DFT results

Calculations on Cr2O6Zn in C2/m (300 K) with r²SCAN+U yield a lattice thermal conductivity along the a axis within a single 100 nm grain of 1.4 W/mK, a phonon thermal conductivity in the b direction inside one 100 nm grain of 2.2 W/mK and a lattice thermal conductivity κL of an individual 100 nm crystallite along the c axis of 2.0 W/mK.